Compound  Symmetry  Theory  Remark  Result
TlInSeCl$_6$  I$\bar{4}$  GGA-PBEsol  -  unit cell volume (18 atoms) 462.2 Å³
HgHf$_2$Ti  P4/mmm  MACE-MPA-0 (machine-learned potential)  -  unit-cell volume 82.42 Å³; number of formula units Z 1
KNa3H4  Pm-3m  PET-OMAD-S (machine-learned potential)  -  volume of the unit cell (8 atoms) 129.4 Å³
Li$_4$CuNBrCl  Imm2  r²SCAN+D3(BJ)  -  unit cell volume (16 atoms) 253.7 Å³
Ga$_2$AlNAs$_2$  P3m1  PET-OMAD-S (machine-learned potential)  -  volume of the conventional unit cell 111.8 Å³; number of formula units Z 1
La$_2$Te$_3$  R$\bar{3}$c  r²SCAN  -  unit cell volume (hexagonal axes, 30 atoms) 1250 Å³
BaAg$_2$PbS$_3$  P2/m  HSE  -  unit-cell volume 351.5 Å³; number of formula units Z 2
zinc-blende AgBr  -  GGA-PBE  -  volume of the unit cell 251.9 Å³; number of formula units Z 4
KScTe$_2$  R$\bar{3}$m  WC  -  cell volume (hexagonal axes, 12 atoms) 379.6 Å³
BaV(PO$_4$)$_2$  C2/m  r²SCAN+U  -  unit cell volume 325.2 Å³; number of atoms in the cell 24
TiNi5  Cmmm  SOGGA  -  volume of the unit cell (12 atoms) 130.4 Å³
Mo2Pd5Ir  Amm2  HSE  -  unit cell volume 233.6 Å³; number of formula units Z 2; volume per atom 14.60 Å³
CaTaO$_2$  C2/m  OFR2  -  volume of the unit cell (8 atoms) 92.63 Å³
Pu2SOCl2  P-4m2  r²SCAN  -  conventional cell volume 131.5 Å³; number of formula units Z 1
KNaEuNbO$_5$  P4/nmm  r²SCAN  -  conventional cell volume 264.8 Å³; number of formula units Z 2
In$_3$GaSb$_4$  P$\bar{4}$3m  PET-MAD-S 1.6 (machine-learned potential)  -  unit cell volume 267.3 Å³; number of formula units Z 1
CdInSbS  R3m  HSE  -  unit cell volume (hexagonal axes, 12 atoms) 365.7 Å³; volume per atom 30.47 Å³
Cd$_2$Zn$_2$Se$_3$Te  P3m1  Stillinger-Weber (force field)  -  volume of the conventional unit cell 211.3 Å³; number of atoms in the cell 8
Fe$_3$CoSi$_4$  P3  GGA-PBEsol  -  unit-cell volume (24 atoms) 256.1 Å³; volume per atom 10.67 Å³
Sr$_2$HfTiO$_6$  I4/m  MACE-MPA-0 (machine-learned potential)  -  cell volume 261.7 Å³; number of formula units Z 2; volume per atom 13.08 Å³
base-centered orthorhombic (BCO) NiTi  -  HSE  -  volume of the conventional unit cell (8 atoms) 107.4 Å³
Mg$_2$SiO$_4$  Fd$\bar{3}$m  PBEsol+D3(BJ)  -  unit cell volume (56 atoms) 517.4 Å³; volume per atom 9.240 Å³
CsKSnF6  P312  HSE  -  cell volume (9 atoms) 209.5 Å³
Hg$_3$PbTe$_4$  Cm  GGA-PBEsol  doubtful  volume of the unit cell 548.8 Å³; number of formula units Z 2
CuNi$_7$S$_{16}$  R$\bar{3}$  r²SCAN  -  unit cell volume (hexagonal axes) 1108 Å³; number of atoms in the cell 72
KSr$_2$Nb$_3$O$_{10}$  P4/mmm  GGA-PBEsol  -  volume of the conventional unit cell (Z = 1) 231.5 Å³
Pd4Ir4Si3Ge  I4mm  GGA-PBEsol  -  cell volume V (24 atoms) 356.3 Å³
Hf3Zr3Rh4Cu2  I4/mmm  r²SCAN+rVV10  -  conventional cell volume (24 atoms) 410.4 Å³
CaCu2Ge2  I4/mmm  SevenNet-l3i5 (machine-learned potential)  -  unit cell volume 176.7 Å³; number of formula units Z 2
Hg$_7$Se$_5$Te$_2$  R3m  Stillinger-Weber (force field)  -  unit cell volume (hexagonal axes) 1246 Å³; number of formula units Z 3
ordered Ge$_{0.8125}$Sn$_{0.1875}$  Cm  PET-OMat-S (machine-learned potential)  -  unit cell volume (32 atoms) 840.3 Å³
GaAl$_2$PAs$_2$  P3m1  PET-OMAD-S (machine-learned potential)  -  volume of the conventional unit cell 131.8 Å³; number of formula units Z 1